Simulation summary

## NaZnP in P4/nmm, Zn on Na's site
r2SCAN with HSE06 band edges results
remark: further charges may be stable
zero-phonon transition energy for hole capture by the q = -1 defect: 0.98 eV
Franck-Condon shift d_FC for capture of a hole by a center of charge -1: 0.29 eV
average phonon energy ⟨ħω⟩ for hole trapping at a defect of charge -1: 24 meV
Huang–Rhys factor (lower bound) for hole capture in the -1 charge state: 12.0
classical barrier ΔE_b for non-radiative hole capture in the -1 charge state: 0.42 eV
PL peak position for radiative hole capture by the -1 charge state: 0.69 eV

## Pb4Zr3TiO12 (PZT 75/25) in P1, #1, lead antisite on the zirconium site, Wyckoff site 1a, x = 0.64, y = 0.69, z = 0.88
r2SCAN with HSE06 band edges results
no. of unpaired e⁻ (charge +1): 1
no. of unpaired e⁻ (charge 0): 0.00
no. of unpaired e⁻ (charge -2): 0.00

## scandium bismuth gallium oxide (ScBiGa2O6) in P-3, #147, same cell size and shape as YScGa2O6
HSE results
calculated band gap: 3.81 eV

## Y2IrSi2 in C2/m
r²SCAN results
lattice parameter a: 10.61 Å
b: 4.206 Å
length of lattice vector c: 10.05 Å

## intermetallic Ti2NiAl3 in R-3m, #166, same cell size and shape as Ti2PdAl3
PET-OMat-S (machine-learned potential) results
frequency of the lowest Γ-point optical mode (negative values denote imaginary frequencies): 103.3 cm^-1

## BaPd4Ge in C2/m
r²SCAN results
ħω_p (intraband, unscreened): 2.99 eV
smallest principal value of unscreened ħω_p: 2.49 eV
plasmonic quality factor −ε_1/ε_2 at 633 nm: 0.09
opaque-surface solar absorptance α_sol: 44 %
fraction of daylight transmitted by a 10-nm-thick film: 31 %
width of the photon-energy range with hyperbolic dispersion: 0.00 eV

## YMg4Pd in Pmma
r²SCAN results
number of 4d electrons per yttrium atom in filled states: 2.5
centroid of the occupied Y 4d PDOS (E_F = 0): -1.30 eV
number of 4d electrons per palladium atom in filled states: 9.6
centroid of the occupied Pd 4d PDOS (E_F = 0): -3.46 eV

## Ag2CdSSe3Si in Cm, #8
SevenNet-0 (machine-learned potential) results
remark: without LO-TO splitting
ω_max(Γ): 435 cm^-1

## Ni2PdSn4 in R-3m
r²SCAN results
ħω_p: 6.22 eV
Fermi-surface rms average of v_F: 9.51 ×10⁵ m/s
ρ_0 × λ: 12.2 ×10⁻¹⁶ Ω m²
plasma frequency along the direction where it is lowest: 4.24 eV
largest principal plasma frequency: 7.00 eV
resistivity–mean free path product along the best axis: 9.70 ×10⁻¹⁶ Ω m²

## CdMg4S4Se in I-4m2, #119
PBEsol+D3 results
calculated min. direct gap: 2.644 eV

## PtAg2Au in C2/m
r²SCAN results
orbital-resolved DOS at E_F for Pt 5d (eV⁻¹ per Pt atom): 0.46
orbital-resolved DOS at E_F for Ag 4d (eV⁻¹ per Ag atom): 0.043
orbital-resolved DOS at E_F for Au 5d (eV⁻¹ per Au atom): 0.16

## YBi2 in I4/mcm
r2SCAN+rVV10 results
average interband dielectric loss factor ε″ over the 800–2500 nm band: 15

## lanthanum gallium nitride (La3GaN) in Pm-3m, #221
r2SCAN+rVV10 results
closest La–N contact distance: 2.52 Å
closest La–Ga contact distance: 3.57 Å

## Ti3NiSi3 in C2/m
r²SCAN results
elastic stiffness constant C11: 268 GPa
elastic stiffness constant C12: 137 GPa
elastic stiffness constant C13: 112 GPa
elastic stiffness constant C22: 228 GPa
elastic stiffness constant C23: 115 GPa
elastic stiffness constant C33: 267 GPa

## Hg2Li3O6Sb in C2/m, #12
r²SCAN results
number of 2p electrons per oxygen atom in filled states: 5.2
mean energy of the filled oxygen 2p states measured from the valence band edge: -2.60 eV

## DyOPZn in R-3m, #166
r²SCAN results
bulk modulus B: 111 GPa